Compound; Space group; Method; Total magnetization per formula unit [Bohr magnetons]
Ba3ScUS6; R-3c; r2SCAN+rVV10; 3.00